Within r²SCAN+rVV10, monoclinic Ca5GeBr12 (space group C2/m, monoclinic) is found to have a principal component of the electric field gradient at the germanium site of 0.60 ×10²¹ V/m², an EFG asymmetry parameter η at the Ge site of 0.01, a magnitude of e²qQ/h at the Ge site of 2.86 MHz and a highest NQR transition frequency for Ge of 0.477 MHz. Within r²SCAN+U+rVV10, triclinic K2MnInCl6 (potassium manganese indium chloride) (space group P-1, triclinic) is found to have a net magnetic moment μ of 0.00 μB/atom. triclinic CaPbSn2Cl8 (calcium lead tin chloride) (space group P-1, triclinic) was studied in r²SCAN+rVV10 shifted to the HSE06 gap, where its direct optical absorption onset E_onset at 1 μm⁻¹ equals 4.18 eV, its calculated absorption onset relative to the band gap equals 0.12 eV, its direct optical absorption onset E_onset at 10 μm⁻¹ equals 4.26 eV, its α at 589 nm (direct transitions only) equals 0.00 per μm and its ideal solar cell efficiency for a 0.5 μm thick absorber with direct absorption only equals 0.0 %. Within r2SCAN, tetragonal Sc5NiRu4 intermetallic (space group P4/mmm, tetragonal) is found to have an average net Bader charge per Sc atom of 1.48 e, an average net Bader charge per Ni atom of -1.26 e and an average net Bader charge per Ru atom of -1.53 e. tetragonal CdAg2GeS4 (space group I-4, tetragonal) (biaxially strained by +2.25% in the (001) plane) was studied in HSE06, where its lattice parameter a equals 5.950 angstrom, its c-axis length equals 10.66 angstrom, its crystal density equals 4.653 g/cm³, its mean NN distance equals 2.367 angstrom, its minimum first-shell distance around Ag equals 2.565 angstrom and its maximum distance from Ag to its first-shell neighbors equals 2.650 angstrom. Measurements on unstrained CdAg2GeS4 (orthorhombic, Pmn2_1, Pmn21) find a density of 4.8334 g/cm³ (X-ray density). rhombohedral BiSc3Te2 (bismuth scandium telluride) (space group R-3m, rhombohedral) was studied in r2SCAN, where its hyperbolic bandwidth equals 0.00 eV, its CIE 1976 a,b chroma equals 8, its color coordinate L* equals 61.3, its redness (a*) equals 6, its CIE b* equals -6 and its minimum plasma energy over polarizations equals 2.80 eV. Within r²SCAN+rVV10, amorphous Ge20As19Se37S24 (remark: a learned potential made the glass; its conductivities tend to be high) is found to have a Cahill-Pohl minimum thermal conductivity at 300 K of 0.30 W/m·K, a Cahill–Pohl κ_min in the high-temperature limit of 0.30 W/m·K, a longitudinal speed of sound of 2.45 km s⁻¹ and a transverse elastic wave velocity of 1.36 km s⁻¹. Within r²SCAN+rVV10, I41/amd Sn(100) on R-3m Sb2Te3(0001) is found to have a closest atomic contact across the interface of 3.27 angstrom and an interface dipole potential of -0.22 eV. Within r²SCAN with HSE06 band edges, a F-site vacancy in hexagonal yttrium fluorosulfide (crystallographic site 2d, x/a = 1/3, y/b = 2/3, z/c = 0.75) (remark: The perfect crystal gains by a distortion that a defect or a carrier set off in another calculation, so it is probably unstable at 0 K, and these numbers are for the undistorted form) is found to have a (+/0) level relative to the valence band maximum of 3.53 eV and a donor ionization energy (+/0) of 0.05 eV. tetragonal AuAlTe2 (gold aluminum telluride) (space group I-42d, tetragonal) (keeping the AuGaTe2 lattice) was studied in PBEsol, where its frequency of the lowest Γ-point optical mode (negative values denote imaginary frequencies) equals 22.99 1/cm. Within r2SCAN, AcPdScSe3 (space group P21/m) is found to have an energy above the convex hull of 72 meV per atom, a cohesive energy E_c of 4.98 eV atom⁻¹, a crystal density of 7.20 g/cm³ and a formation enthalpy with spin-orbit coupling of -1.766 eV atom⁻¹. monoclinic CdS6I2 (space group C2/m, monoclinic) was studied in HSE06, where its calculated band gap E_g equals 2.76 eV. monoclinic CoIr2Ge4 (cobalt iridium germanide) (space group C2/m, monoclinic) was studied in r2SCAN, where its perceptual lightness L* equals 74, its colour parameter a* equals -1, its b* (CIELAB color) equals 2 and its chroma C* equals 2. A Te self-interstitial in monoclinic Cu2HfTe3 (copper hafnium telluride) (space group C2/m, monoclinic) (at the defect's most favorable μ limit) was studied in r²SCAN with HSE06 band edges (remark: further charges may be stable), where its defect formation energy ΔH_D,q (q = 0, E_F = E_V) equals 2.01 eV and its defect formation energy ΔH_D,q (q = -1, E_F = E_V) equals 3.05 eV. Within HSE06, N on S's site in Zn5Se4S (space group R3m) is found to have a (+/0) level relative to the valence band maximum of 0.03 eV, a donor ionization energy (+/0) of 2.43 eV, an acceptor ionization energy (0/−) of 0.11 eV and a (0/−) level's depth below the conduction band minimum of 2.34 eV. Within r2SCAN, tetragonal CaMoNiP2 (calcium molybdenum nickel phosphide) (space group I-4m2, tetragonal) is found to have a magnitude of e²qQ/h at the Mo site of 1.93 MHz, a highest NQR transition frequency for Mo of 0.578 MHz, a principal component of the electric field gradient at the nickel site of 1.93 ×10²¹ V/m², an EFG asymmetry parameter η at the Ni site of 0.00, a magnitude of e²qQ/h at the Ni site of 7.56 MHz and a highest NQR transition frequency for Ni of 3.78 MHz. Y3Ga8 (space group C2/m) was studied in r2SCAN, where its bulk modulus B equals 81 GPa. Within r²SCAN+rVV10, trigonal Ba2SrSb2 (barium strontium antimonide) (space group P-3m1, trigonal) is found to have a ratio of bulk modulus to shear modulus of 2.35, a longitudinal elastic wave velocity (v_l) of 3.12 km s⁻¹, a speed of sound (transverse waves) of 1.63 km s⁻¹, a Debye-averaged speed of sound of 1.82 km s⁻¹, a Debye temperature T_D of 156 K and a minimum lattice thermal conductivity κ_min of 0.29 W/m·K. trigonal Te(10-10)/rhombohedral Sb2Te2Se(0001) was studied in r²SCAN+rVV10, where its ideal work of separation (W_sep) equals 0.242 J/m2 and its closest atomic contact across the interface equals 3.46 angstrom. Within r2SCAN, orthorhombic Hf15Co intermetallic (space group Cmmm, orthorhombic) is found to have an atomic volume of 21.4 Å^3/atom. tetragonal Cu2GdCeO2Te2 (space group P4mm, tetragonal) was studied in r2SCAN, where its n-type DOS effective mass equals 2.6 mₑ, its effective DOS N_c (T = 300 K) equals 1e+20 cm^-3, its energy distance to the next-lowest conduction band with the same spin orientation equals 0.23 eV, its valence-band density-of-states effective mass equals 27 mₑ, its N_V (300 K) equals 3.5e+21 cm^-3 and its separation of the two highest valence bands in the VBM spin channel equals 0.44 eV. Within rev-vdW-DF2, Hf2ZrSe4Te2 (space group C2/m) is found to have a formation energy per atom of -1.18 eV atom⁻¹. Within HSE06+SOC, the interface of ZnSe with AlxGa1−xAs (x = 0.4375), coherently strained to (110)-oriented GaAs (remark: this method failed a lab check: barrier for electrons) is found to have a conduction band offset (Al0.4375Ga0.5625As relative to ZnSe) of 0.381 eV. trigonal CsKTcF6 (cesium potassium technetium fluoride) (space group P-31c, trigonal) was studied in HSE06, where its calculated minimum direct energy gap equals 5.93 eV.